Computed values

| Formula | Symmetry | Case | Theory | Remark | Result |
|---|---|---|---|---|---|
| Fe4Bi2O9 | Pbam, orthorhombic | - | r2SCAN+U | - | specific heat at constant volume at 298 K 0.375 J/g·K |
| tetragonal Mo5Si3 | I4/mcm | (101) surface, ending in Mo over Si | r²SCAN | - | specific surface energy 2.44 J/m² |
| Bi4SiTe7 | P-3m1 | - | r2SCAN+rVV10 | - | density ρ 7.31 g/cm³; signed distance to the hull of all other phases (positive above) 77 meV per atom; cohesive energy per atom 2.86 eV atom⁻¹ |
| Mo15Se19 | R-3c, rhombohedral | - | HSE06 | - | theoretical band gap E_g 0.00 eV |
| NiSr3P2 | Pnma, orthorhombic | - | r2SCAN+rVV10 | - | mean Bader effective charge Q_B of Sr 1.31 e; mean Bader effective charge Q_B of Ni -0.41 e; mean Bader effective charge Q_B of P -1.76 e |
| C9H6N2O2S | P-1, triclinic | - | r2SCAN+rVV10 | - | hole band mass in a direction inclined at 5° to [100] 2.2 m_0; effective mass of holes at an angle of 18° to [01−1] 13 m_0; effective mass of holes at an angle of 10° to [011] 33 m_0 |
| AlGa6Mg | P4/mmm, tetragonal | neutral aluminum vacancy, 32-atom cell, from the pure elements | PET-OMat-S (machine-learned potential) | - | formation enthalpy 0.09 eV |
| Ca5Zn2Sn | I4/mcm | - | r²SCAN | - | number of electrons in occupied 3d states per Zn atom 10; E_F-referenced center of mass of the occupied Zn 3d partial DOS -7.30 eV; number of electrons in occupied 5s states per Sn atom 1.8; E_F-referenced center of mass of the occupied Sn 5s partial DOS -7.20 eV; number of electrons in occupied 5p states per Sn atom 4.5; E_F-referenced center of mass of the occupied Sn 5p partial DOS -1.74 eV |
| Li6C3Br2 | P21/c | temperature: 300 | Boltzmann equation in r2SCAN | - | mean relative phonon linewidth at 300 K (BTE, r2SCAN) 9.07 % |
| Mg4CuO5 | C2/m, monoclinic | - | r²SCAN | - | cell volume per atom 9.4 Å3/atom |
| UHg2TlF6 | Fm-3m, cubic | - | r2SCAN+U | - | net magnetization 0.10 μB/atom |
| Ru2Si | Pnma, orthorhombic | - | r²SCAN | - | cell volume per atom 13.0 Å3/atom |
| SnMnSe4 | C2/m, monoclinic | neutral tin vacancy, 36-atom cell, from the pure elements | r²SCAN | doubtful: it includes the strain energy of another functional's geometry | formation enthalpy 3.64 eV |
| garnet-type In2Ca3Si3O12 | - | at 600 K | r²SCAN | - | frequency at 50% cumulative lattice thermal conductivity for 100 nm grains 80 cm-1; frequency at 90% cumulative lattice thermal conductivity for 100 nm grains 256 cm-1 |
| Ho6MnBi2 | P-62m | - | r2SCAN+rVV10 | - | principal EFG component V_zz at the Mn site 0.17 ×10²¹ V/m²; Mn-site field-gradient asymmetry parameter 0.00; size of the Mn NMR quadrupolar coupling C_Q 1.34 MHz; highest NQR transition frequency for Mn 0.403 MHz; principal EFG component V_zz at the Bi site 1.56 ×10²¹ V/m²; Bi-site field-gradient asymmetry parameter 0.00 |
| AlTaY | P4/nmm, tetragonal | - | r²SCAN | - | principal EFG component V_zz at the Al site -0.79 ×10²¹ V/m²; Al-site field-gradient asymmetry parameter 0.00; size of the Al NMR quadrupolar coupling C_Q 2.82 MHz; highest NQR transition frequency for Al 0.845 MHz |